Computed values

| Crystal | Space group | Method | Result |
|---|---|---|---|
| GaBN2 | No. 187 | LDA | unit cell volume (Z = 1) 48.60 Å³ |
| Hg3Zn3La2Si2 | No. 5 | SOGGA | unit cell volume 401.6 Å³; number of formula units Z 2 |
| ZnMg5Hg2S4Se4 | No. 44 | PBEsol | unit cell volume (32 atoms) 783.5 Å³ |
| B1 lead monoselenide | - | rSCAN | unit cell volume (Z = 4) 234.3 Å³; volume per atom 29.28 Å³ |
| SnSrAu2O4 | No. 164 | MACE-MPA-0 (machine-learned potential) | unit cell volume 142.0 Å³; number of atoms in the cell 8 |
| phosphorus(III) oxide | No. 227 | CHGNet 0.3.0+D3(BJ) (machine-learned potential) | unit cell volume 1423 Å³; number of formula units Z 16; volume per atom 17.79 Å³ |
| NbScMg2O6 | No. 146 | r²SCAN | unit cell volume (hexagonal axes) 329.1 Å³; number of atoms in the cell 30; volume per atom 10.97 Å³ |
| RuSi2 | No. 225 | SCAN | unit cell volume (Z = 4) 176.8 Å³; volume per atom 14.73 Å³ |
| AlRhSr2 | No. 160 | r²SCAN | unit cell volume (hexagonal axes) 398.8 Å³; number of atoms in the cell 12 |
| Cu2AgMg | No. 139 | MACE-MPA-0 (machine-learned potential) | unit cell volume (Z = 2) 119.9 Å³ |
| KAs | No. 63 | HSE06+D3 | unit cell volume 224.6 Å³; number of atoms in the cell 8 |
| Ag2RbFrTe2 | No. 164 | r²SCAN | unit cell volume (Z = 1) 220.8 Å³ |